r2SCAN meta-GGA gives intermetallic EuY3 (Imm2) a cell volume V (Z = 2) of 279.1 Å³ and a volume per atom of 34.89 Å³.

r2SCAN+rVV10 predicts that Ag2CuSbO4 (P21/c) has a cell volume V of 199.2 Å³, a number of atoms in the cell of 16 and a volume per atom of 12.45 Å³.

r2SCAN meta-GGA gives the lithium silver indium telluride LiAgIn2Te4 (P2221) a cell volume V (16 atoms) of 539.8 Å³.

r2SCAN meta-GGA predicts that intermetallic BaSr2In3 (P4/mmm) has a cell volume V (6 atoms) of 210.6 Å³.

r2SCAN+D3(BJ) gives MoSTe (R3m) a cell volume V (hexagonal axes, 9 atoms) of 189.7 Å³.

r2SCAN+D3(BJ) predicts that Bi6Se4S2Te3 (Cm) has a cell volume V of 907.1 Å³ and a number of atoms in the cell of 30.

r2SCAN meta-GGA predicts that Ni4GeP (P21/m) has a cell volume V of 137.4 Å³ and a number of atoms in the cell of 12.

DFT (PBEsol) predicts that Ta3AgAu2 (C2/m) has a cell volume V (Z = 2) of 203.2 Å³.

r2SCAN meta-GGA gives PrNi5P2 (Immm) a cell volume V of 213.3 Å³ and a number of formula units Z of 2.

HSE06+D3(BJ) predicts that CH4N2O (P4/nmm) has a cell volume V (16 atoms) of 141.9 Å³.

DFT (PBEsol) gives VMn2 (P63/mmc) a cell volume V (Z = 4) of 136.7 Å³.

r2SCAN meta-GGA predicts that intermetallic SrCaSn2 (Pmma) has a cell volume V of 261.7 Å³ and a number of formula units Z of 2.

r2SCAN meta-GGA gives Na2MgSiS4 (I-42m) a cell volume V (16 atoms) of 323.2 Å³.

PET-OMAD-S (machine-learned potential) gives CdHg2Zn2Se5 (Imm2) a cell volume V of 519.0 Å³ and a number of formula units Z of 2.

SG4 gives Zn2Hg4Se5Te (P3m1) a cell volume V of 331.3 Å³ and a number of atoms in the cell of 12.

vdW-DF-C09 predicts that hafnium nitride (P63/mmc) has a cell volume V of 46.05 Å³ and a number of formula units Z of 2.